## ZrMnAl (Amm2)
r2SCAN results
cell volume (24 atoms): 414.2 Å³
volume per atom: 17.26 Å³